{"formula": "Ba3VN3", "sg": "Cmcm", "xc": "AK13", "mean electron effective mass [electron masses]": 0.73}
{"formula": "MgSO4", "sg": "F-43m", "xc": "DFT-r2SCAN", "mean electron effective mass [electron masses]": 0.66}
{"formula": "BiSbSeTe2", "sg": "Cm", "case": "2D sheet, 2 layers", "xc": "rVV10", "mean electron effective mass [electron masses]": 0.08}
{"formula": "SrBi2Te4", "sg": "R-3m", "xc": "r²SCAN+rVV10", "mean electron effective mass [electron masses]": 0.21}